DFT results

With r2SCAN+rVV10, we obtain for cristobalite-type AsBO4 a cell volume V (12 atoms) of 134.0 Å³.
With PBE+D3(BJ), we obtain for MoO10V2W in No. 81 a cell volume V of 189.2 Å³ and a number of formula units Z of 1.